Calculated properties

r2SCAN+rVV10 shifted to the HSE06 gap gives KAu3SeS (space group No. 156) a refractive index at long wavelengths of 2.67, an electronic permittivity of 7.13, a refractive index at 589 nm of 3.07, a birefringence at long wavelengths of 0.227, a birefringence at 589 nm of 0.491 and an onset of direct absorption at 1 per μm of 2.38 eV.
r²SCAN predicts that RaTe2O6 (space group No. 63) has a field gradient Vzz (Ra) of -20.6 ×10²¹ V/m² and a field gradient's asymmetry (Ra) of 0.03.
r2SCAN+rVV10 with HSE06 band edges predicts that an O-site vacancy in Rb5LiO2Te (space group No. 123) (remark: further charges may be stable) has a zero phonon line (hole capture at charge 0) of 1.35 eV, a relaxation energy (hole capture at charge 0) of 0.34 eV, a mean phonon energy (hole capture at charge 0) of 27 meV, a lower bound on the Huang Rhys factor (hole capture at charge 0) of 12.3, a classical barrier to nonradiative capture (hole capture at charge 0) of 0.76 eV and an emission peak if radiative (hole capture at charge 0) of 1.01 eV.
HSE gives VS (vanadium monosulfide) (space group No. 63) a theoretical least direct gap of 2.43 eV.
r2SCAN+U gives Mn2VO5 (space group C2/m) a net magnetic moment of 1.1 μB/atom.
r²SCAN gives Sr5(BO3)3F (space group No. 62) an energy above hull of 3 meV/atom, a cohesive energy of 6.19 eV/atom and a density of 4.21 g/cm³.
r2SCAN shifted to the HSE06 gap gives Cu3Ti(PO4)4 (space group No. 6) a refractive index at long wavelengths of 2.29, an electronic permittivity of 5.24, a refractive index at 589 nm of 2.26, a birefringence at long wavelengths of 0.692, a birefringence at 589 nm of 1.299 and an onset of direct absorption at 1 per μm of 1.61 eV.
r2SCAN+rVV10 gives Zn(IO3)(OH) (space group Cc) a mean electron effective mass of 1.70 m_e.
r2SCAN+rVV10 gives the (10-11) surface of Sr5Bi3 (space group P63/mcm) (ending in half a plane of Sr over Bi) a work function of 3.0 eV.
r²SCAN gives BaPdPtAu3 (space group No. 187) a states at the Fermi level per eV per atom of its element (Ba 5d) of 0.19, a states at the Fermi level per eV per atom of its element (Pd 4d) of 0.17, a states at the Fermi level per eV per atom of its element (Pt 5d) of 0.23 and a states at the Fermi level per eV per atom of its element (Au 5d) of 0.076.
r2SCAN + SOC gives Na2SnF4 (space group No. 15) a valence spin splitting of 0.00 meV, a valence spin splitting coefficient α of 0.00 eV Å, a conduction spin splitting of 0.00 meV and a conduction spin splitting coefficient α of 0.00 eV Å.
r2SCAN + SOC gives Sc2Ni9Cu (space group P4/mmm) an orbital moments (spins along c, Cu) of 0.007 μB and an orbital moments (spins along a, Cu) of 0.004 μB.
r²SCAN gives Ga3Al5As4Bi4 (space group R3m) (remark: metallic, and in good metals electrons carry most of the heat; the lattice part leaves out scattering by electrons, so may be too high) a lowest optical phonon at the zone centre (negative if imaginary) of 22.05 cm⁻¹, a mean lattice thermal conductivity at 300 K of 10.56 W/(m K), a lattice thermal conductivity across the c axis at 300 K of 12.83 W/(m K) and a mean lattice thermal conductivity at 300 K with a single isotope of each element of 10.61 W/(m K).
r2SCAN+U gives Zn3CoFe8O16 (space group No. 8) a shear modulus of 73 GPa and a Young's modulus of 194 GPa.
r²SCAN predicts that Fe4CoNi (space group C2/m) has a magnetisation of 2.37 T and a spin polarisation at Fermi level of -64 %.
r²SCAN gives IrPtB (space group P21/m) a nearest neighbours (Ir–B) of 2.13 Å and a nearest neighbours (Pt–B) of 2.19 Å.
r²SCAN predicts that RbCON4H (space group No. 2) has a vibrational free energy (50 K) of 139 meV/atom, a vibrational free energy (100 K) of 136 meV/atom, a vibrational free energy (200 K) of 124 meV/atom, a vibrational free energy (298 K) of 107 meV/atom, a vibrational free energy (600 K) of 29 meV/atom and a vibrational free energy (1000 K) of -118 meV/atom.
r²SCAN gives Y2(CN2)3 (yttrium carbodiimide) (space group No. 12) an isochoric specific heat at 298 K of 0.597 J/(g K).
rev-vdW-DF2 gives 2H-MoTe2 (space group P63/mmc) (+1.5% uniaxial strain along [1-100]) a mean transverse strain of -0.326 %.
r2SCAN+rVV10 with the gap of HSE06, with independent particles predicts that CuZn2AlS4 (space group I-42m) has a film's extinction coefficient k at 365 nm of 0.06 and a film's refractive index n at 365 nm of 2.66.
r2SCAN+U predicts that Cu2PdO4 (space group C2/m) has an energy above hull of 104 meV/atom and a density of 6.55 g/cm³.
r²SCAN predicts that CaNi2Sn2 (space group C2/m) has a quadrupole coupling size (Ni) of 7.99 MHz, a highest NQR line (Ni) of 4.13 MHz, a field gradient Vzz (Sn) of 17.9 ×10²¹ V/m² and a field gradient's asymmetry (Sn) of 0.56.
MS1 predicts that SrNiSeO6 (space group No. 149) has a hole mass (harmonic mean over directions) of 3.237 m_e.
Boltzmann equation in r2SCAN, with Li's mass set to 63.5 predicts that Li2ZnSiTe4 (space group No. 121) (temperature: 300, mass of: Li, mass: 63.5) has a share of the lattice thermal conductivity that is tunnelling between modes at 300 K by the Boltzmann equation in r2SCAN, with one element's mass changed of 2.50 %, a share of the heat-carrying phonons' scattering that is by four-phonon collisions at 300 K by the Boltzmann equation in r2SCAN, with one element's mass changed of 14.6 %, a free path beyond which half of the heat is carried at 300 K by the Boltzmann equation in r2SCAN, with one element's mass changed of 54.6 nm, a lattice thermal conductivity along a at 300 K by the Boltzmann equation in r2SCAN, with one element's mass changed of 4.09 W/(m K), a lattice thermal conductivity along b at 300 K by the Boltzmann equation in r2SCAN, with one element's mass changed of 4.09 W/(m K) and a lattice thermal conductivity along c at 300 K by the Boltzmann equation in r2SCAN, with one element's mass changed of 2.08 W/(m K).